Simulation summary

Q: What does HSE06+D3 give for InTe (indium(II) telluride) (space group C2/m, monoclinic)?
A: The volume of the conventional unit cell (24 atoms) is 790.8 Å³.

Q: What does r²SCAN+rVV10 give for Cs$_2$RaCaI$_6$ (space group P2$_1$/c, monoclinic)?
A: The volume of the conventional unit cell (20 atoms) is 992.6 Å³.

Task: estimate the PET-OMAD-S (machine-learned potential) result for CO$_2$ (carbon dioxide) (space group P6$_4$22, hexagonal).
Answer: volume of the conventional unit cell 72.53 Å³ and number of atoms in the cell 9

Task: estimate the DFT (r2SCAN) result for Ti4Ge2C3 (space group P-3m1).
Answer: volume of the conventional unit cell (Z = 1) 112.3 Å³ and volume per atom 12.48 Å³

Q: What does DFT-PBEsol give for Ca$_2$BiNbO$_6$ (space group Amm2, orthorhombic)?
A: The volume of the conventional unit cell (20 atoms) is 417.3 Å³ and the volume per atom is 20.86 Å³.

Q: What does DFT (r2SCAN) give for Fe$_5$Ir$_2$Ga (space group P4/mmm, tetragonal)?
A: The volume of the conventional unit cell is 104.8 Å³ and the number of formula units Z is 1.

Q: What does EAM (force field) give for Co$_3$AgCu$_3$ (space group Imm2, orthorhombic)?
A: The volume of the conventional unit cell (14 atoms) is 175.1 Å³ and the volume per atom is 12.51 Å³.

Task: estimate the DFT-PBE result for TiH$_2$(BH$_4$) (space group Pban, orthorhombic).
Answer: volume of the conventional unit cell (16 atoms) 98.56 Å³ and volume per atom 6.160 Å³